{"formula": "hexagonal Y3Mg3PdCuZn", "sg": "P-6", "xc": "r²SCAN", "abs. cross section per particle volume (small sphere in water, 400–700 nm) [μm²/μm³]": 24, "abs. cross section per particle volume (small sphere in water, 700–1350 nm) [μm²/μm³]": 5.4}
{"formula": "monoclinic Ba4SrAu4", "sg": "C2/m", "xc": "r²SCAN", "abs. cross section per particle volume (small sphere in water, 400–700 nm) [μm²/μm³]": 62, "abs. cross section per particle volume (small sphere in water, 700–1350 nm) [μm²/μm³]": 7.3}
{"formula": "trigonal Ni2RhSb6", "sg": "P-31m", "xc": "r²SCAN", "abs. cross section per particle volume (small sphere in water, 400–700 nm) [μm²/μm³]": 8.4, "abs. cross section per particle volume (small sphere in water, 700–1350 nm) [μm²/μm³]": 2.5}
{"formula": "monoclinic Au7Zn2Ga2", "sg": "C2/m", "xc": "r²SCAN", "abs. cross section per particle volume (small sphere in water, 400–700 nm) [μm²/μm³]": 17, "abs. cross section per particle volume (small sphere in water, 700–1350 nm) [μm²/μm³]": 3.6}
{"formula": "orthorhombic BaAg2ZnGa", "sg": "Imm2", "xc": "r²SCAN", "abs. cross section per particle volume (small sphere in water, 400–700 nm) [μm²/μm³]": 25, "abs. cross section per particle volume (small sphere in water, 700–1350 nm) [μm²/μm³]": 4.3}
{"formula": "hexagonal Ti3Ni2In3", "sg": "P-62m", "xc": "r²SCAN", "abs. cross section per particle volume (small sphere in water, 400–700 nm) [μm²/μm³]": 14, "abs. cross section per particle volume (small sphere in water, 700–1350 nm) [μm²/μm³]": 4.1}
{"formula": "orthorhombic BaAgGa2Sn", "sg": "Imm2", "xc": "r²SCAN", "abs. cross section per particle volume (small sphere in water, 400–700 nm) [μm²/μm³]": 15, "abs. cross section per particle volume (small sphere in water, 700–1350 nm) [μm²/μm³]": 5.9}
{"formula": "tetragonal Ti2Rh9Cu", "sg": "P4/mmm", "xc": "r²SCAN", "abs. cross section per particle volume (small sphere in water, 400–700 nm) [μm²/μm³]": 8.1, "abs. cross section per particle volume (small sphere in water, 700–1350 nm) [μm²/μm³]": 2.5}
{"formula": "orthorhombic La3Pd2Ga9", "sg": "Immm", "xc": "r²SCAN", "abs. cross section per particle volume (small sphere in water, 400–700 nm) [μm²/μm³]": 13, "abs. cross section per particle volume (small sphere in water, 700–1350 nm) [μm²/μm³]": 3.8}
{"formula": "tetragonal Fe3Ni4", "sg": "I4/mmm", "xc": "r²SCAN", "abs. cross section per particle volume (small sphere in water, 400–700 nm) [μm²/μm³]": 14, "abs. cross section per particle volume (small sphere in water, 700–1350 nm) [μm²/μm³]": 4.4}
{"formula": "CaAg5Al7", "sg": "Imm2", "xc": "r²SCAN", "abs. cross section per particle volume (small sphere in water, 400–700 nm) [μm²/μm³]": 9.8, "abs. cross section per particle volume (small sphere in water, 700–1350 nm) [μm²/μm³]": 3.7}
{"formula": "D022 TaNi3", "sg": "I4/mmm", "xc": "r²SCAN", "abs. cross section per particle volume (small sphere in water, 400–700 nm) [μm²/μm³]": 7.2, "abs. cross section per particle volume (small sphere in water, 700–1350 nm) [μm²/μm³]": 3.3}
{"formula": "monoclinic Ca3Au4Ge2", "sg": "C2/m", "xc": "r²SCAN", "abs. cross section per particle volume (small sphere in water, 400–700 nm) [μm²/μm³]": 23, "abs. cross section per particle volume (small sphere in water, 700–1350 nm) [μm²/μm³]": 5.9}
{"formula": "LaY2Rh2", "sg": "Cmcm", "xc": "r²SCAN", "abs. cross section per particle volume (small sphere in water, 400–700 nm) [μm²/μm³]": 14, "abs. cross section per particle volume (small sphere in water, 700–1350 nm) [μm²/μm³]": 5.9}
{"formula": "Zr3Ru4Sb", "sg": "R-3m", "xc": "r²SCAN", "abs. cross section per particle volume (small sphere in water, 400–700 nm) [μm²/μm³]": 7.4, "abs. cross section per particle volume (small sphere in water, 700–1350 nm) [μm²/μm³]": 2.2}
{"formula": "LiPd6Si4", "sg": "P-6m2", "xc": "r²SCAN", "abs. cross section per particle volume (small sphere in water, 400–700 nm) [μm²/μm³]": 16, "abs. cross section per particle volume (small sphere in water, 700–1350 nm) [μm²/μm³]": 5.6}